When LiSiBO4 [#82] is calculated with HSE06, the volume of the unit cell is 132.0 Å³ and the number of formula units Z is 2.
We ran SCAN on antifluorite sodium oxide and found that its unit-cell volume is 164.9 Å³ and its number of atoms in the cell is 12.
When Sc2Zr2MoTc7 [#47] is calculated with r2SCAN, the unit cell volume is 195.5 Å³, the number of atoms in the cell is 12 and the volume per atom is 16.29 Å³.
We ran HSE06 on CaNi2Pd2Ga6 [#38] and found that its unit-cell volume (Z = 2) is 349.7 Å³ and its volume per atom is 15.90 Å³.